Calculated properties

At the band alignment in G0W0 (on r²SCAN's bands) level, the (11-1) surface of AuIrSe4 in P2/m shows a surface G₀W₀ ionisation potential (IP) of 6.03 eV and a surface EA (G0W0) of 5.47 eV.